Computed values

Q: What does r²SCAN give for NZP-type CaZr4P6O24?
A: The Δa/a (%) per 1% ΔV/V is 0.33 and the percent change in lattice parameter c per 1% change in volume is 0.34.

Task: estimate the GGA-PBEsol result for substitutional Ge on the Pb site (Ge_Pb) in pyrite-type PbO2 (1-in-16 replacement).
Answer: substitutional energy -1.8 eV

Task: estimate the r²SCAN result for InMnNb2 [P4/mmm, tetragonal].
Answer: K0 135 GPa

Task: estimate the r²SCAN result for RuNi3Ti8 [P4/mmm, tetragonal].
Answer: K0 157 GPa

Task: estimate the r²SCAN result for SnAl2O4F2 [Pnma, orthorhombic].
Answer: electron effective mass along the c axis 0.40 m_0, effective electron mass in the a direction 0.45 m_0 and electron effective mass along the b axis 0.50 m_0

Q: What does r²SCAN give for BaSr2Ge3O9 [P-1] (at 600 K)?
A: The wavenumber below which modes carry 50% of the heat in a polycrystal with 100 nm grains is 42 1/cm and the wavenumber below which modes carry 90% of the heat in a polycrystal with 100 nm grains is 295 1/cm.

Task: estimate the r²SCAN+rVV10 with HSE06 band edges result for a vacant Se site (Va_Se) in tetradymite-type Bi2Te2Se [R-3m, rhombohedral] (at the allowed chemical potentials that minimize its formation energy) (remark: further charges may be stable).
Answer: ΔEf(q = +2) with the Fermi energy at the VBM 0.34 eV, ΔEf(q = +1) with the Fermi energy at the VBM 0.95 eV and ΔEf(q = 0) with the Fermi energy at the VBM 1.55 eV

Task: estimate the Stillinger-Weber (force field) result for Hg3Cd2Se5 [R3m, rhombohedral].
Answer: wavenumber of the lowest-lying optical phonon at the Brillouin zone centre (negative if imaginary) 29.60 1/cm

Task: estimate the r²SCAN with HSE06 band edges result for substitutional F on the O site (F_O) in Mo2ZnO7 [P21, monoclinic] (on the 2a site, fractional coordinates 0.25, 0.79, 0.41).
Answer: ZPL (h⁺ capture at q = 0) 3.51 eV, dFC (hole capture, initial charge state 0) 0.79 eV, mean phonon energy of the q → q + 1 hole-capture transition with q = 0 89 meV, Huang–Rhys factor (lower bound) for hole capture in the 0 charge state 8.8, crossing-point barrier for nonradiative multiphonon hole capture by the center in charge state 0 2.36 eV and emission peak energy for radiative hole capture in charge state 0 2.73 eV

Q: What does LDA give for a neutral vacant At site (Va_At) in LaSAt [R-3m, rhombohedral] (pure-element reservoirs, 24-atom supercell) (remark: doubtful: it includes the strain energy of another functional's geometry)?
A: The E_f is 3.2 eV.

Task: estimate the HSE result for Ag3KRb2P2 [R-3m, rhombohedral].
Answer: calculated band-gap energy 2.0 eV

Q: What does r²SCAN give for NiAg2SiTe4 [I-42m, tetragonal]?
A: The D(E) averaged from about 0.2 eV below to about 0.2 eV above EF is 0.634 states/eV per atom.

Q: What does r²SCAN give for a neutral vacant O site (Va_O) in PaSr3O6 [R-3, rhombohedral] (O-rich regime)?
A: The E_f is 0.6 eV.

Task: estimate the mBEEF result for Mo substituting for Ru in Ta2RuPt [I4/mmm] (1 in 8) (remark: doubtful: it includes the strain energy of another functional's geometry).
Answer: substitutional energy 1.2 eV

Q: What does r²SCAN give for NpCa2F8 [I4/mmm, tetragonal]?
A: The calculated band-gap energy is 1.7 eV.

Q: What does r²SCAN give for YCa3 [P-6m2, hexagonal]?
A: The Ca 3d projected DOS at the Fermi level (states/eV per Ca atom) is 0.38 and the Y 4d projected DOS at the Fermi level (states/eV per Y atom) is 0.47.

Q: What does r²SCAN with HSE06 band edges give for a Mg interstitial (Mg_i) in ZnMg3O4 [P4/mmm, tetragonal] (at the allowed chemical potentials that minimize its formation energy) (remark: further charges may be stable)?
A: The midgap formation energy is 6.54 eV.

Q: What does r²SCAN give for Al2PdHf [P4/mmm, tetragonal]?
A: The reflectivity (450 nm) is 49 %, the reflectivity (550 nm) is 52 %, the reflectivity (633 nm) is 57 % and the reflectivity (650 nm) is 58 %.

Q: What does HSE give for Mg on Si's site next to interstitial F in alpha-quartz SiO2 [P3221] (remark: Mg_Si–F_i(-3) may not be converged; Mg_Si–F_i can rearrange into a lower defect; F_i can rearrange into a lower defect)?
A: The pair binding energy for EF at the CBM (isolated defects minus complex) is -1.21 eV.

Q: What does r²SCAN give for TlHgSc2 [Fm-3m, cubic]?
A: The magnetic moment per atom is 0.2 μB/atom.

Q: What does a dielectric-dependent hybrid + SOC give for KTaO3/CaSnO3 on KNbO3(001)?
A: The valence band offset of KTaO3 with respect to CaSnO3 is 0.619 eV, the calculated Eg(KTaO3) is 3.755 eV and the calculated Eg(CaSnO3) is 4.792 eV.

Q: What does HSE give for ZnNa2Br4 [Cmmm, orthorhombic]?
A: The electron effective mass m* is 0.38 m_0.

Task: estimate the r²SCAN result for Y2Pt3GaSi4 [P-4m2].
Answer: DOS at EF with SOC 0.29 per eV per atom

Q: What does r²SCAN give for Na4H2O [Pbam]?
A: The formation enthalpy is -0.7 eV atom⁻¹.

Q: What does r²SCAN give for PtAgF6 [P-1, triclinic]?
A: The average volume per atom is 14 Å3/atom.

Q: What does r²SCAN+rVV10 give for P4/mbm Nb3B2(100) on I41/amd YSi2(001)?
A: The work of interfacial separation is 4.00 J m-2, the shortest film–substrate distance is 2.01 angstrom and the contact potential Vc is -1.04 eV.

Q: What does r²SCAN give for the (0001) surface of InTi4N3 [P63/mmc] (ending in half a plane of In over Ti)?
A: The E_surf is 1.8 J m-2.

Q: What does GGA-PBEsol give for CuNi2Fe [P4/mmm, tetragonal] (using the FePd2Cu cell parameters)?
A: The wavenumber of the lowest-lying optical phonon at the Brillouin zone centre (negative if imaginary) is 105.8 1/cm.

Task: estimate the GGA-PBEsol result for Ga3Co4Mn [Pmmm, orthorhombic] ((100) in-plane biaxial strain of +2.4%) (remark: doubtful).
Answer: total energy per atom referenced to zero strain 8.064 meV/atom

Q: What does HSE give for LiY(BH4)4 [P-42m]?
A: The calculated smallest direct gap is 7.25 eV and the calculated fundamental gap including spin–orbit effects is 6.93 eV.

Task: estimate the HSE result for CuKRbAs [P21/m, monoclinic].
Answer: average volume per atom 30 Å3/atom

Task: estimate the r²SCAN+rVV10 result for CaRb4Br6 [R-3c, rhombohedral] (calculated at 300 K).
Answer: cubic force at classical thermal amplitudes (% of harmonic) 28, percent of heat-carrying phonon scattering due to four-phonon processes 13 and percentage of κ_lat carried by phonon coherences 39